Computed values

r²SCAN+D3(BJ) predicts that hexagonal In1 La1 Rh1 (No. 189) has a unit cell volume (Z = 3) of 205.6 Å³ and a volume per atom of 22.84 Å³.
PET-OMAD-S (machine-learned potential) predicts that CaAuP (P63/mmc) has a unit cell volume (6 atoms) of 121.4 Å³.
r²SCAN gives orthorhombic B4 La1 Ru1 (No. 65) a unit cell volume of 267.6 Å³ and a number of atoms in the cell of 24.
r²SCAN gives tetragonal Al1 Ga1 Ni1 Pd1 (No. 99) a unit cell volume of 52.32 Å³ and a number of formula units Z of 1.
r²SCAN gives hexagonal Hg1 Li1 Mg4 Tl4 (No. 194) a unit cell volume (20 atoms) of 471.6 Å³ and a volume per atom of 23.58 Å³.
SevenNet-l3i5 (machine-learned potential) gives monoclinic Al1 As1 Ga4 P3 Sb1 (No. 8) a unit cell volume of 458.5 Å³, a number of formula units Z of 2 and a volume per atom of 22.93 Å³.
r²SCAN predicts that U3Hf5C8 (C2/m) has a unit cell volume (64 atoms) of 875.5 Å³.
LAK gives TiO (Fm-3m) a unit cell volume (Z = 4) of 80.45 Å³.
r²SCAN+rVV10 gives orthorhombic Co5 Fe1 (No. 65) a unit cell volume (12 atoms) of 130.3 Å³.
BEEF-vdW gives monoclinic S8 Sn1 Ta1 V2 (No. 10) a unit cell volume of 261.6 Å³ and a number of formula units Z of 1.
HSE gives rhombohedral Co (cobalt) (No. 166) (remark: doubtful: the run may have ended in a false, metastable or unconverged electronic or spin state) a unit cell volume (hexagonal axes) of 105.6 Å³, a number of atoms in the cell of 9 and a volume per atom of 11.74 Å³.
PET-OMat-S (machine-learned potential) predicts that orthorhombic Co1 Mo2 Rh1 (No. 47) has a unit cell volume (4 atoms) of 55.50 Å³.